{"compound": "Ge₃Ir₆LaSi", "space_group": "P6̄m2, #187", "method": "r²SCAN", "remark": "metallic, and in good metals electrons carry most of the heat", "Pugh ratio (K/G)": 2.18, "speed of sound (longitudinal) [km s⁻¹]": 5.03, "shear wave velocity [km s⁻¹]": 2.68, "mean sound velocity vm [km s⁻¹]": 3.00, "Debye temperature θD [K]": 356, "κph,min [W m⁻¹ K⁻¹]": 0.92}
{"compound": "magnesium manganese selenide Mg₃MnSe₄", "space_group": "P4̄3m, #215", "method": "r²SCAN+rVV10", "Pugh ratio (K/G)": 3.17, "speed of sound (longitudinal) [km s⁻¹]": 4.54, "shear wave velocity [km s⁻¹]": 2.14, "mean sound velocity vm [km s⁻¹]": 2.41, "Debye temperature θD [K]": 243, "κph,min [W m⁻¹ K⁻¹]": 0.56}
{"compound": "Hf-Cu-Au-Al compound HfCuAuAl", "space_group": "F4̄3m, #216", "method": "r²SCAN", "remark": "metallic, and in good metals electrons carry most of the heat", "Pugh ratio (K/G)": 4.69, "speed of sound (longitudinal) [km s⁻¹]": 4.08, "shear wave velocity [km s⁻¹]": 1.66, "mean sound velocity vm [km s⁻¹]": 1.88, "Debye temperature θD [K]": 221, "κph,min [W m⁻¹ K⁻¹]": 0.64}
{"compound": "titanium tantalum antimonide TiTa₂Sb", "space_group": "Ama2, #40", "method": "r²SCAN", "remark": "metallic, and in good metals electrons carry most of the heat", "Pugh ratio (K/G)": 3.42, "speed of sound (longitudinal) [km s⁻¹]": 4.43, "shear wave velocity [km s⁻¹]": 2.03, "mean sound velocity vm [km s⁻¹]": 2.29, "Debye temperature θD [K]": 260, "κph,min [W m⁻¹ K⁻¹]": 0.69}
{"compound": "Dy-Pt-In compound DyPt₄In", "space_group": "F4̄3m, #216", "method": "r²SCAN", "remark": "metallic, and in good metals electrons carry most of the heat", "Pugh ratio (K/G)": 3.01, "speed of sound (longitudinal) [km s⁻¹]": 4.02, "shear wave velocity [km s⁻¹]": 1.93, "mean sound velocity vm [km s⁻¹]": 2.17, "Debye temperature θD [K]": 246, "κph,min [W m⁻¹ K⁻¹]": 0.63}
{"compound": "La-Al-Sn compound La₅Al₅Sn", "space_group": "P6̄m2, #187", "method": "r²SCAN", "remark": "metallic, and in good metals electrons carry most of the heat", "Pugh ratio (K/G)": 1.78, "speed of sound (longitudinal) [km s⁻¹]": 4.33, "shear wave velocity [km s⁻¹]": 2.45, "mean sound velocity vm [km s⁻¹]": 2.73, "Debye temperature θD [K]": 272, "κph,min [W m⁻¹ K⁻¹]": 0.58}
{"compound": "C₁₂H₁₁N₅O", "space_group": "P2₁, #4", "method": "r²SCAN+rVV10", "Pugh ratio (K/G)": 2.36, "speed of sound (longitudinal) [km s⁻¹]": 4.00, "shear wave velocity [km s⁻¹]": 2.08, "mean sound velocity vm [km s⁻¹]": 2.33, "Debye temperature θD [K]": 327, "κph,min [W m⁻¹ K⁻¹]": 1.0}
{"compound": "RhPd4Al5", "space_group": "P4/mmm", "method": "r²SCAN", "remark": "metallic, and in good metals electrons carry most of the heat", "Pugh ratio (K/G)": 3.12, "speed of sound (longitudinal) [km s⁻¹]": 5.70, "shear wave velocity [km s⁻¹]": 2.70, "mean sound velocity vm [km s⁻¹]": 3.04, "Debye temperature θD [K]": 375, "κph,min [W m⁻¹ K⁻¹]": 1.1}